Calculated properties

- GaIn3Se3S in P3m1, No. 156: r2SCAN+D3(BJ) cell volume 220.4 Å³, number of formula units Z 1
- AuCuIn8 in C222: PET-OMAD-S (machine-learned potential) cell volume (Z = 2) 466.3 Å³
- potassium azide in R-3m, No. 166: r2SCAN cell volume (hexagonal axes, Z = 3) 244.8 Å³, volume per atom 20.40 Å³
- cubic SrSnO3 in Pm-3m: rSCAN cell volume (5 atoms) 66.96 Å³
- Gd2CI2 in P-3m1, No. 164: r2SCAN+rVV10 cell volume 138.6 Å³, number of atoms in the cell 5, volume per atom 27.71 Å³
- silver bismuth tungstate in C2/m, No. 12: HSE06 cell volume (Z = 4) 658.6 Å³
- Cr2Se2ClI in Pmm2, No. 25: rev-vdW-DF2 cell volume 144.9 Å³, number of formula units Z 1
- Bi2PbMg2 in P-3m1, No. 164: optB86b-vdW cell volume 155.6 Å³, number of formula units Z 1
- CrAl3Cd2S8 in R-3m, No. 166: PET-OMat-S (machine-learned potential) cell volume (hexagonal axes, Z = 3) 831.5 Å³, volume per atom 19.80 Å³
- HfKCs2OF5 in I4mm, No. 107: SevenNet-l3i5+D3(BJ) (machine-learned potential) cell volume (20 atoms) 405.2 Å³
- cubic SrF2 in Fm-3m: WC cell volume (12 atoms) 192.3 Å³
- IrCu2Cl6 in R-3, No. 148: optB86b-vdW cell volume (hexagonal axes) 562.4 Å³, number of atoms in the cell 27
- copper iron selenide in P-42m, No. 111: rVV10 cell volume (Z = 2) 169.7 Å³
- Hf5Mg3B8 in P-3m1, No. 164: r2SCAN cell volume 207.8 Å³, number of atoms in the cell 16
- Nb2Ta3C5 in Immm, No. 71: PET-MAD-S 1.6 (machine-learned potential) cell volume (20 atoms) 223.6 Å³
- Ga2PdIrSr in I-4m2, No. 119: LDA cell volume (10 atoms) 184.4 Å³, volume per atom 18.44 Å³
- Bi2InSbTe6 in Cm: PBE+D3(BJ) cell volume 646.6 Å³, number of atoms in the cell 20
- MnTlCsCl4 in P4/nmm, No. 129: r2SCAN+U cell volume (Z = 2) 425.0 Å³
- NiRu2Pd3Si3 in Pm, No. 6: SevenNet-l3i5 (machine-learned potential) cell volume (9 atoms) 123.4 Å³
- rhodochrosite (MnCO3) in R-3c: PET-OMATPES (a learned potential that was trained on r2SCAN), at its own relaxed structure and not DFT's cell volume (hexagonal axes) 306.6 Å³, number of formula units Z 6
- monoclinic rhenium dioxide in P21/c, No. 14: r2SCAN cell volume (12 atoms) 130.1 Å³, volume per atom 10.84 Å³
- NiKRbBr4 in P21/m, No. 11: r2SCAN+U+rVV10 cell volume 454.6 Å³, number of atoms in the cell 14
- FeCs2Ge2O6 in C2221, No. 20: PBE+U cell volume 826.8 Å³, number of atoms in the cell 44
- calcium metagermanate in R-3c, No. 167: HSE06 cell volume (hexagonal axes) 309.9 Å³, number of formula units Z 6